Compound & Symmetry & Theory & Calculated band gap E$_g$ [eV] \\
\hline
TaCrPtO$_6$ & P4$_2$nm & hybrid DFT (HSE06) & 2.6 \\